Calculated properties

In4AgAl3 [No. 123] was studied in vdW-DF3-opt1, where its cell volume equals 169.1 Å³ and its number of formula units Z equals 1.
CaNi2Sb2 [No. 129] was studied in DFT (PBEsol), where its unit-cell volume (10 atoms) equals 193.5 Å³.
Ti2Ag [No. 65] was studied in EAM (force field), where its volume of the conventional unit cell (Z = 4) equals 214.9 Å³ and its volume per atom equals 17.91 Å³.
Within DFT-LDA, Li2TiF6 [No. 225] is found to have a unit-cell volume of 406.9 Å³ and a number of atoms in the cell of 36.
YIn3N4 [No. 221] was studied in DFT (r2SCAN), where its unit-cell volume (8 atoms) equals 105.6 Å³.
CdZn3O4 [No. 160] was studied in DFT (r2SCAN), where its unit-cell volume (hexagonal axes) equals 306.9 Å³ and its number of formula units Z equals 3.
Tl4Mn3Cl12 [No. 139] was studied in DFT (r2SCAN), where its volume of the conventional unit cell equals 977.7 Å³ and its number of atoms in the cell equals 38.
Within DFT (PBEsol), Nb2Ni [No. 140] is found to have a unit cell volume (12 atoms) of 182.9 Å³.
Within DFT (PBEsol), Ti2InAlC [No. 123] is found to have a unit cell volume of 72.50 Å³ and a number of formula units Z of 1.
Within DFT (r2SCAN), Hf7Si [No. 29] is found to have a volume of the unit cell (64 atoms) of 1345 Å³.
TiMnAl2 [P4/mmm] was studied in DFT (PBEsol), where its unit cell volume equals 56.88 Å³ and its number of atoms in the cell equals 4.
Within PET-OMat-S (machine-learned potential), Nb5Te4 [No. 87] is found to have a volume of the conventional unit cell (Z = 2) of 408.7 Å³.